Simulation summary

formula, space group, functional, result
Sc3Ag2Zn3, P-62m, HSE12s, volume of the conventional unit cell (8 atoms) 157.1 Å³
Si3GeC6, Cm, SevenNet-0 (machine-learned potential), conventional cell volume 193.4 Å³; number of formula units Z 2
γ-disodium tetrafluoroberyllate, Pnma, r²SCAN+rVV10, cell volume 337.4 Å³; number of formula units Z 4; volume per atom 12.05 Å³
Nb2SeS3, Cm, r²SCAN+D3(BJ)-ATM, volume of the unit cell 492.6 Å³; number of atoms in the cell 24
V3NiNaO9, Ama2, PBEsol, unit cell volume 853.4 Å³; number of atoms in the cell 56
Ba4Ge3S9Cl2, P63, HSE06, unit cell volume 1035 Å³; number of formula units Z 2; volume per atom 28.76 Å³
SnV, I4/mmm, HSE06, volume of the conventional unit cell 149.5 Å³; number of atoms in the cell 8
NiB, I41/amd, PBEsol, unit cell volume 125.7 Å³; number of atoms in the cell 16
V2S5 (vanadium(V) sulfide), Pmmn, r²SCAN+D3(BJ), cell volume V 343.2 Å³; number of atoms in the cell 14
NiPdCo, P3m1, PBEsol, conventional cell volume (3 atoms) 35.99 Å³; volume per atom 12.00 Å³
Ti3Ni4P4, Immm, r2SCAN, cell volume V (Z = 2) 271.3 Å³
Bi5Al3Br12, R32, r²SCAN+D4, "unit cell volume (hexagonal axes, 60 atoms) 2260 Å³; volume per atom 37.66 Å³"